First-principles data

## In₃AgP₂Se₂ (P4̄m2)
r2SCAN + spin-orbit coupling results
remark: The undoped crystal's own electrons and holes change the coefficient by 10 μV/K or more up to 10¹⁸ per cm³ at 600 K and up to 10¹⁹ at 900 K, and the second set's often at heavier doping and lower temperature too. Those values, of which some even have their sign reversed, hang on the gap, and on giving electrons and holes the same relaxation time. r2SCAN usually makes a gap too narrow. HSE06 gives these bands a gap of 0.92 eV
undoped carriers of each sign (300 K): 6.8e+14 per cm³
undoped carriers of each sign (600 K): 2e+17 per cm³
undoped carriers of each sign (900 K): 1.8e+18 per cm³

## C₇H₆CuIN₄ (C2)
r2SCAN + spin-orbit coupling results
remark: The undoped crystal's own electrons and holes change the coefficient by 10 μV/K or more up to 10¹⁸ per cm³ at 900 K, and the second set's often at heavier doping and lower temperature too. Those values hang on the gap, and on giving electrons and holes the same relaxation time. r2SCAN usually makes a gap too narrow. HSE06 gives these bands a gap of 2.79 eV; The holes are so heavy that they may hop rather than move in bands, which the calculation assumes
undoped carriers of each sign (900 K): 8.3e+16 per cm³